compound  space group  method  cell volume (hexagonal axes, 12 atoms) [Å³]
KTbS₂  R3̄m  DFT-r2SCAN  313.0